Computed values

Sc12Pt6Bi (Im-3) / DFT-r2SCAN / principal EFG component Vzz at the Sc site: -1.63 ×10²¹ V/m² / asymmetry parameter of the electric field gradient at Sc: 0.03 / size of the Sc NMR quadrupolar coupling CQ: 8.69 MHz / Sc NQR frequency ν_NQR (highest line): 1.86 MHz / principal EFG component Vzz at the Bi site: 0.00 ×10²¹ V/m²
Ra9Hg2Se9 (Cmcm) / r²SCAN+rVV10 / total magnetic moment per atom: 0.00 μ_B/atom
Y4SnPTe2 (P2/m), 46% unlike-species pairs, P2/m ordering / DFT-r2SCAN / a-axis length: 7.415 Å / b-axis lattice constant: 4.267 Å / cell length c: 7.521 Å / density ρ: 5.617 g/cc / ⟨dNN⟩: 2.964 Å
Ti3Se2 (I4/mmm) / DFT-r2SCAN / ħω_p: 2.9 eV / rms Fermi velocity: 0.40 ×10⁶ m/s / electron–phonon coupling-weighted log-average phonon energy ħω_log: 20 meV / Allen–Dynes root-mean-square phonon frequency ω2: 23 meV / product λ⟨ω²⟩ of electron-phonon coupling strength and mean-square phonon energy: 130 meV² / phonon energy at which the cumulative electron-phonon coupling λ(ω) reaches half its total: 19 meV